Crystal	Space group	Functional	V/N [Å³ per atom]
Pa$_{2}$H$_{2}$SeS	P$\bar{3}$m1	r²SCAN	16.5